DFT results

triclinic K₃NaFeCl₆ in P1̄; r2SCAN+U+rVV10 (remark: the magnetic order is undecided); total magnetic moment 0.00 μB per formula unit
cubic Laves phase YAl₂; DFT (r2SCAN); total magnetic moment 0.00 μB per formula unit
rhombohedral ScCrFeCoO₆ in R3; DFT (r2SCAN) (remark: another spin order may be lower); total magnetic moment 8.0 μB per formula unit
tetragonal MnFeNi₄Ga₂ in P4/mmm; hybrid DFT (HSE06); total magnetic moment 9.10 μB per formula unit
tetragonal Ni₈Ga in I4/mmm; r2SCAN+rVV10; total magnetic moment 4.22 μB per formula unit
Na2Ca6Mg3MnIr4O24 in P-1; DFT (r2SCAN); total magnetic moment 3.00 μB per formula unit
K2NiF4-type Rb2MgF4 in I4/mmm; r2SCAN0; total magnetic moment 0.00 μB per formula unit
Cr5B4 in P6/mmm; DFT (r2SCAN); total magnetic moment 1.96 μB per formula unit
tetragonal LiInSnTe₄ in I4̄; r2SCAN+rVV10; total magnetic moment 0.00 μB per formula unit
Mg16Cr7SbN24 in Pm; DFT (r2SCAN) (remark: the magnetic order is undecided); total magnetic moment 7.00 μB per formula unit
tetragonal Mn₃SiTe₄ in I4̄2m; hybrid DFT (HSE06) (remark: not the ground state); total magnetic moment 14.33 μB per formula unit
tetragonal W₂CoPtNi₂ in P4mm; v2-sregTM (remark: another spin order may be lower); total magnetic moment 1.29 μB per formula unit
tetragonal SrSc₂In₂ in P4/mbm; DFT (r2SCAN); total magnetic moment 0.82 μB per formula unit
tetragonal SrCaRhH₅ in P4/nmm; DFT (r2SCAN); total magnetic moment 0.00 μB per formula unit
orthorhombic Zr₃ZnO in Cmcm; r2SCAN+rVV10; total magnetic moment 0.00 μB per formula unit
monoclinic Ca₂CuGe₂ in C2/m; DFT (r2SCAN); total magnetic moment 0.00 μB per formula unit
orthorhombic Ca₄Ti₃O₁₀ in Pbca; DFT (r2SCAN); total magnetic moment 0.00 μB per formula unit
tetragonal BaMnP in P4/nmm; r2SCAN+rVV10; total magnetic moment 0.00 μB per formula unit
tetragonal Sr₂Ge₄TeO₁₂ in P4/nbm; DFT (r2SCAN); total magnetic moment 0.00 μB per formula unit
tetragonal NaRa₄CuO₄(CO₃)₂ in I4̄2m; DFT (r2SCAN); total magnetic moment 0.00 μB per formula unit
rhombohedral NaTiSe₂ in R3̄m; DFT (PBEsol); total magnetic moment 0.50 μB per formula unit
cubic NaSr₃GeSe₃ in I4̄3m; DFT (r2SCAN); total magnetic moment 0.00 μB per formula unit
monoclinic Co₂Al₆B₄O₁₇ in Cm; DFT (r2SCAN); total magnetic moment 0.00 μB per formula unit
Y2NF3 in P-4m2; DFT (r2SCAN); total magnetic moment 0.00 μB per formula unit